Computed values

Hg3CaF8 in #221 by PBEsol (remark: doubtful: two programs disagree under PBEsol) => mean Grüneisen parameter at 300 K 2.352